formula; space group; case; experimental value; theory; remark; result
CeSbO4Cl; C2/m; -; -; DFT-r2SCAN; -; "effective hole mass parallel to a 3.1 m_0; m_h* along b 12 m_0"
Ga2AlSb3; I-4m2; Mg_Ga, in the growth that favours it most; -; r2SCAN+rVV10 with HSE06 band edges; -; "E_form at the VBM (q = 0) 0.91 eV; E_form at the VBM (q = -1) 0.93 eV"
Sb5O7F; C2/m; -; -; r2SCAN+rVV10; -; "hull distance 93 meV per atom; atomisation energy per atom 4.15 eV atom⁻¹; density ρ 5.55 g/cc; energy of formation including the spin-orbit interaction -1.456 eV atom⁻¹"
HfVSi2O7; C2; -; -; DFT (LDA); -; largest local magnetic moment (spin contribution) 2.542 Bohr magnetons
(001)-oriented SrRhPdBi2 surface; P21/m; terminated by half a layer of Sr over Bi; -; r2SCAN+rVV10; -; workfunction 2.26 eV
PdAuBi; I4mm; -; -; DFT-r2SCAN; -; "average Pd Bader charge -0.21 e; average Au Bader charge -0.42 e; average Bi Bader charge 0.63 e"
SrLaAgIn; F-43m; -; -; DFT-r2SCAN; -; "real relative permittivity (n² − k²) at 633 nm -2.7; imaginary part of the relative permittivity at 633 nm 20"
Ta6Nb3Au; P21/m; -; -; DFT-r2SCAN; -; formation energy per atom -0.04 eV atom⁻¹
La2NiPt3As4; P-4m2; -; -; DFT-HSE06; -; calculated fundamental gap including spin–orbit effects 0.00 eV
Ti3NiAl2O; Fd-3m; -; -; DFT-r2SCAN; -; "absorption cross section per particle volume (C_abs/V) for a small sphere immersed in water, 400 to 700 nm 16 μm²/μm³; absorption cross section per particle volume (C_abs/V) for a small sphere immersed in water, 700 to 1350 nm 5.4 μm²/μm³"
RbNaNpF6; P-31c; -; -; DFT-HSE06; -; calculated band gap 4.22 eV
CrBe2; P63/mmc; at 300 K; -; DFT-r2SCAN; -; "ω at 50% κ_ph accumulation (100 nm grains) 173 cm⁻¹; ω at 90% κ_ph accumulation (100 nm grains) 474 cm⁻¹"
Pb2ScInS5; Cmc21; -; -; DFT-r2SCAN; -; calculated direct band gap with SOC 1.68 eV
Tl2CdGeTe4; I-42m; -; -; r2SCAN+rVV10; -; "shear modulus μ 13.5 GPa; Young modulus 34.7 GPa; Poisson's ratio (μ) 0.29; density ρ 7.24 g/cc; bulk modulus (K) 26.9 GPa; Ranganathan–Ostoja-Starzewski anisotropy index 0.29"
LaMoN3; R3c; -; -; G0W0 with the Wannier-Mott model (from r2SCAN); estimated for the indirect exciton, with the direct one at 2.22 eV, and with the binding by the Wannier-Mott model; calculated optical bandgap at the G0W0/BSE level 1.85 eV
caesium selenocyanate; Pnma; V_C; -; r2SCAN+rVV10 with HSE06 band edges; -; no-phonon line energy for hole trapping by the defect in charge state -1 3.07 eV
spinel CdRh2O4; -; -; -; DFT-r2SCAN; -; "r2SCAN phonon thermal conductivity in the a direction at 300 K from Boltzmann transport theory 25.03 W m-1 K-1; r2SCAN lattice thermal conductivity κ_L in the b direction at 300 K from the phonon Boltzmann equation 25.03 W m-1 K-1; c-axis lattice thermal conductivity at 300 K from the Boltzmann transport equation with r2SCAN 25.03 W m-1 K-1; MFP below which phonons contribute 50% of κ_lat at 300 K (r²SCAN, BTE) 117.0 nm; isotropic average of the lattice thermal conductivity tensor at 300 K without isotopic disorder (phonon Boltzmann equation, r2SCAN meta-GGA) 25.46 W m-1 K-1; 4-phonon to total scattering rate ratio for heat-carrying modes (phonon BTE, r2SCAN, 300 K) 4.3 %"
ScTiRh2; P4/mmm; -; -; DFT-r2SCAN; -; average interband contribution to Im(ε) in the 800–2500 nm range 26
CuAgIrBr6; R3; -1.2% biaxial strain in the (0001) plane; -; optPBE-vdW; -; electronic DOS in a window of about ±0.2 eV centered on the Fermi energy 0.883 states/eV per atom
GaSn; Pm-3m; -; -; DFT-r2SCAN; -; atomic volume 22.8 Å^3/atom
(100)-oriented V5Ru2Fe surface; I4/mmm; 10.3 Å film; -; HISS; -; workfunction 4.86 eV
Co2MnIn; P4/mmm; -; -; DFT-r2SCAN; -; "size of the Mn NMR quadrupolar coupling C_Q 11.4 MHz; frequency of the uppermost Mn NQR line 3.41 MHz; V_zz at the In nucleus -3.68 ×10²¹ V/m²; η_Q(In) 0.00; size of the In NMR quadrupolar coupling C_Q 68.8 MHz; frequency of the uppermost In NQR line 11.5 MHz"
MnFePtAl; F-43m; -; -; DFT-r2SCAN; -; "magnetic moment at the Fe site 2.35 Bohr magnetons; magnetic moment at the Pt site 0.16 Bohr magnetons; magnetic moment at the Al site -0.08 Bohr magnetons"
GdAgMg8Hg22Te32; Cm; -; -; r2SCAN+rVV10; the magnetic order is undecided; "largest local moment 7.02 Bohr magnetons; μ_0M_s 0.04 T; energetic preference for ferromagnetism over the lowest-lying alternative ordering 0.0 meV per magnetic atom"
BaFe2(P2O7)2; P-1; -; -; DFT-HSE06; -; "ion-clamped dielectric constant 2.88; real part of the refractive index 1.70; optical anisotropy Δn 0.041; electronic zero-frequency reflectivity R(0) 0.067; electronic contribution to the polarizability 26.1 Å³ per formula unit"
BaCaAuBi; F-43m; -; -; DFT-HSE06; -; "calculated min. direct gap 1.03 eV; calculated fundamental gap including spin–orbit effects 0.46 eV; calculated direct band gap with SOC 0.67 eV"
elemental selenium; C2221; -2% uniaxial strain along [010]; unstrained Se (grey (trigonal), P3121): band gap = 1.8 eV; rev-vdW-DF2; -; calculated band gap 0.75 eV
MgPd3O6; Cmmm; at 600 K; -; DFT-r2SCAN; -; "ω at 50% κ_ph accumulation (100 nm grains) 113 cm⁻¹; ω at 90% κ_ph accumulation (100 nm grains) 394 cm⁻¹"
Zr2VMo3; R-3m; -; -; DFT-r2SCAN; -; "zirconium 4d occupation number per atom 2.9; DOS-weighted average of E − E_F over occupied Zr 4d states -1.49 eV; vanadium 3d occupation number per atom 3.8; DOS-weighted average of E − E_F over occupied V 3d states -1.35 eV; molybdenum 4d occupation number per atom 5.3; DOS-weighted average of E − E_F over occupied Mo 4d states -2.06 eV"
MgZn2N2; P-3m1; -; -; DFT-r2SCAN; -; "density ρ 5.58 g/cc; energy relative to the most stable decomposition products 29 meV per atom"
Ba6BiP2I3; C2/m; -; -; r2SCAN+rVV10; -; "average atomic basin volume of barium from Bader analysis 30.8 Å³; average atomic basin volume of bismuth from Bader analysis 58.6 Å³; average atomic basin volume of phosphorus from Bader analysis 45.9 Å³; average atomic basin volume of iodine from Bader analysis 56.3 Å³"
(11-21)-oriented YNiZn surface; P-62m; no spin; -; DFT-r2SCAN; -; surface energy σ 1.26 J/m^2